r2SCAN+rVV10 gives KMgF₃(100) [Pm3̄m] deposited on Rb₂CaH₄(001) [I4/mmm] a work per unit area to separate the interface into two free surfaces of 0.414 J/m^2, a shortest interatomic distance across the interface of 2.05 Å and an interfacial dipole shift of 0.852 eV. r2SCAN+rVV10 predicts that ZnRh₂O₄(100) [Fd3̄m] deposited on CaHBr(001) [P4/nmm] has a work per unit area to separate the interface into two free surfaces of 0.475 J/m^2, a shortest interatomic distance across the interface of 2.47 Å and an interfacial dipole shift of 0.326 eV.